Compound  Symmetry  Theory  Result
tetragonal Ru4PtGa5  P4/mmm, no. 123  r2SCAN  conventional cell volume (Z = 1) 137.0 Å³
Eu2ZnGe2OS6  P-421m  revPBE+D3  conventional cell volume (24 atoms) 522.7 Å³
orthorhombic Na2MgGaF7  Imma, no. 74  r2SCAN  conventional cell volume (Z = 4) 533.7 Å³
Li2MgZrO4  I-4m2  rigid-ion Morse (force field)  conventional cell volume (Z = 2) 158.5 Å³
hexagonal Cs4RbKBi2  P-6, no. 174  PBEsol  conventional cell volume 1250 Å³; number of formula units Z 3
hexagonal LaNbB4  P6/mmm, no. 191  PET-OMat-S (machine-learned potential)  conventional cell volume 67.61 Å³; number of atoms in the cell 6
Hg2Sn2S3Te  Cm  SevenNet-0 (machine-learned potential)  conventional cell volume 437.0 Å³; number of formula units Z 2
tetragonal La2Sc2Ge2N  I4/mmm, no. 139  PET-OMat-S (machine-learned potential)  conventional cell volume (14 atoms) 312.9 Å³; volume per atom 22.35 Å³
tetragonal SnZnO2  P4mm, no. 99  PBE+D3(BJ)  conventional cell volume (4 atoms) 66.99 Å³; volume per atom 16.75 Å³
orthorhombic MgBeO2  Pna2_1, no. 33  r2SCAN  conventional cell volume 144.5 Å³; number of atoms in the cell 16
TaV4Ga3  Immm  r2SCAN  conventional cell volume (Z = 2) 229.0 Å³; volume per atom 14.31 Å³
beta-nickel monoaluminide  -  RPBE  conventional cell volume (Z = 1) 24.81 Å³
hexagonal Al3AsSb2  P6_3mc, no. 186  PET-OMat-S (machine-learned potential)  conventional cell volume 335.2 Å³; number of formula units Z 2; volume per atom 27.93 Å³
tetragonal BaCu2BP  I4mm, no. 107  PBEsol  conventional cell volume 170.6 Å³; number of formula units Z 2
rhombohedral In7P2As3Sb2  R3m, no. 160  PET-OMat-S (machine-learned potential)  conventional cell volume (hexagonal axes) 1286 Å³; number of formula units Z 3
TiRu2Zn  Fm-3m  r2SCAN  conventional cell volume 221.6 Å³; number of formula units Z 4; volume per atom 13.85 Å³